Calculated properties

## In₄GeSe₄ (#205)
r2SCAN+rVV10 results
B0: 33 GPa

## SrAs (#71), (1 0 0) surface, 6.9 Å film
HSE06 hybrid DFT results
calculated band gap Eg: 0.3 eV

## La₆Si₇Br₃ (#59), (0 0 1) surface, top layer Br, then 2 Br, 2 La and Si
r2SCAN meta-GGA results
vertical relaxation of surface bromine (negative towards the centre of the slab): -0.13 Å

## SnGa₄S₇ (#7), +1% biaxial strain in the (001) plane
MACE-MPA-0 (machine-learned potential) results
strain energy Es: 1.100 meV per atom
mean in-plane normal stress in the tension-positive convention: 0.699 GPa

## RhAsS (Pca21)
r2SCAN meta-GGA results
B/G ratio: 1.53
longitudinal sound velocity: 6.39 km s⁻¹
S-wave velocity VS: 3.78 km s⁻¹
average sound speed v_avg: 4.19 km s⁻¹
ΘD: 491 K
minimum lattice thermal conductivity κ_min: 1.2 W/m-K

## ThHf₂N₄ (#63)
r2SCAN meta-GGA results
number of electrons in occupied 6d states per Th atom: 1.6
EF-referenced center of mass of the occupied Th 6d partial DOS: -3.10 eV
number of electrons in occupied 5f states per Th atom: 0.7
EF-referenced center of mass of the occupied Th 5f partial DOS: -1.96 eV
number of electrons in occupied 5d states per Hf atom: 1.9
EF-referenced center of mass of the occupied Hf 5d partial DOS: -3.19 eV

## Sn3Ge7Si2 (C2), neutral Ge vacancy (site 6 of 6), 36-atom cell
DFT (PBEsol) results
density of states within about 0.4 eV of the Fermi energy: 0.230 states/eV per atom

## HgGa₂Se₂ (#166)
r2SCAN+rVV10 and r2SCAN results
position of the strongest infrared absorption band: 213 cm-1
maximum IR mode intensity: 556 km/mol
infrared intensity sum: 608 km/mol
highest polar LO phonon frequency: 246 cm-1

## Fm-3m Al(111) on P6/mmm MgB2(0001), fit 2
r2SCAN+rVV10 results
ideal work of separation: 3.24 J m-2
closest atomic contact across the interface: 2.09 Å
Φ(film) − Φ(substrate): -1.66 eV

## Sr₂LuBiO₆ (#14)
HSE06 hybrid DFT results
calculated band gap Eg: 3.6 eV

## BaNb₄O₆ (#123), dilute Al impurity
r2SCAN meta-GGA results
remark: it replaces Nb; with a chemical potential of -0.21 eV for the replaced atom
solution energy relative to the elemental solute: -0.29 eV

## AuRhTeO₆ (#163)
r2SCAN meta-GGA results
energy above the ground-state hull: 105 meV per atom
cohesive energy (E_coh): 3.78 eV/atom
density ρ: 8.11 g cm⁻³
formation energy per atom including spin-orbit coupling: -0.653 eV/atom